[r²SCAN] AgAlSc2 in P4/mmm: unit cell volume = 78.84 Å³, number of formula units Z = 1, volume per atom = 19.71 Å³
[r²SCAN] Mg6SiGe3 in Amm2: cell volume (20 atoms) = 389.8 Å³
[GGA-PBEsol] Al3InN4 in Pm-3m: cell volume V = 76.79 Å³, number of atoms in the cell = 8, volume per atom = 9.599 Å³
[r2SCAN+rVV10] O6Rb3Sr2Ta in C2/m: unit-cell volume (24 atoms) = 411.4 Å³
[r²SCAN] CaRuO4 in I41/amd: volume of the conventional unit cell = 355.2 Å³, number of atoms in the cell = 24, volume per atom = 14.80 Å³
[r²SCAN] CuMg4Zn in I422: unit cell volume = 222.2 Å³, number of atoms in the cell = 12
[PET-OMat-S (machine-learned potential)] CoGa4Pd3Sr2 in P-4m2 (remark: doubtful: it relaxed to a cell whose proportions differ from the given one's by over 8%): conventional cell volume (10 atoms) = 199.3 Å³
[HISS] CrMoV2 in Fm-3m: cell volume = 208.2 Å³, number of formula units Z = 4, volume per atom = 13.01 Å³
[HSE] N2TiZr in C2/m: unit-cell volume (8 atoms) = 85.89 Å³, volume per atom = 10.74 Å³
[GGA-PBEsol] AgAlPdZn in P42/mmc: cell volume (Z = 2) = 116.9 Å³
[r²SCAN] CoMo5V6 in Immm: unit-cell volume = 333.6 Å³, number of formula units Z = 2
[r2SCAN+D4] Ta5O11Cl2 in Amm2: cell volume V (36 atoms) = 562.7 Å³
[PET-OMAD-S (machine-learned potential)] Al2Si2Sr in P-3m1: conventional cell volume (Z = 1) = 110.7 Å³
[GGA-PBE] Ca2Ni2Zn in C2/c: volume of the conventional unit cell = 387.6 Å³, number of atoms in the cell = 20
[GGA-PBEsol] Bi in P63/mmc: cell volume = 60.02 Å³, number of atoms in the cell = 2
[PET-OMat-S+D3(BJ) (machine-learned potential)] AlBN2 in P3m1: cell volume V (Z = 3) = 98.06 Å³
[vdW-DF] AlGaIn2S4 in I-42m: volume of the conventional unit cell = 413.7 Å³, number of formula units Z = 2
[PET-MAD-S 1.6 (machine-learned potential)] In2Ga5As7 in P1: cell volume (Z = 1) = 341.0 Å³
[SevenNet-0 (machine-learned potential)] YAlO3 in I4/mcm: unit cell volume = 206.8 Å³, number of formula units Z = 4
[GGA-PBEsol] BaCa3Pb8 in R32: volume of the unit cell (hexagonal axes, 36 atoms) = 1302 Å³
[r²SCAN] Ba6Ni5O15 in R32: unit cell volume (hexagonal axes, 78 atoms) = 1087 Å³
[GGA-PBEsol] Ge2PbSi2Sn in P-1: volume of the conventional unit cell (Z = 2) = 312.5 Å³, volume per atom = 26.04 Å³
[PET-OMat-S (machine-learned potential)] In3Ga4SbAs6 in Cm: unit cell volume = 757.9 Å³, number of atoms in the cell = 28, volume per atom = 27.07 Å³
[GGA-PBEsol] hexagonal chromium disilicide: unit cell volume = 104.3 Å³, number of atoms in the cell = 9, volume per atom = 11.59 Å³
[r²SCAN] As2CoFeRb in I-4m2: unit cell volume = 220.6 Å³, number of formula units Z = 2, volume per atom = 22.06 Å³
[SevenNet-0 (machine-learned potential)] CoPt5 in P4/mmm: volume of the conventional unit cell (Z = 1) = 90.45 Å³
[EAM (force field)] AlNi4Ti3 in Im-3m: cell volume (16 atoms) = 224.8 Å³
[r2SCAN+D3(BJ)] Ba3O4Sr in Cmmm: unit cell volume = 320.6 Å³, number of formula units Z = 2
[GGA-PBEsol] Cd4Se5Zn in Cm: cell volume V = 535.5 Å³, number of atoms in the cell = 20, volume per atom = 26.77 Å³
[GGA-PBEsol] AuGaLi2 in F-43m: unit cell volume = 235.1 Å³, number of formula units Z = 4
[r²SCAN] LaLuN4O2Ta2 in Fmm2: unit cell volume (Z = 4) = 504.1 Å³
[GGA-PBEsol] Al6P5N in P31m: volume of the unit cell (12 atoms) = 219.7 Å³, volume per atom = 18.31 Å³